Simulation summary

DFT (r2SCAN) predicts that the 99Ru Mössbauer spectrum of NbV5Ru4 (space group P4/mmm) has a mean isomer shift against Ru metal of 0.07 mm/s. DFT (r2SCAN) gives PbBa2F8 (space group Cm, #8) an elastic constant (C44) of 36.3 GPa, an elastic constant (C55) of 31.5 GPa, an elastic constant (C66) of 40.2 GPa, an elastic constant (C15) of -5.8 GPa, an elastic constant (C25) of -2.8 GPa and an elastic constant (C35) of -8.5 GPa. r2SCAN+rVV10 predicts that C6H5O4N3 (space group P-1, #2) has a shear modulus of 5 GPa and a Young's modulus of 14 GPa. DFT (r2SCAN) gives RuY2O6 (space group C2/c, #15) a density of 5.48 g/cm³, an energy above competing phases of 36 meV/atom and a cohesive energy of 6.11 eV/atom.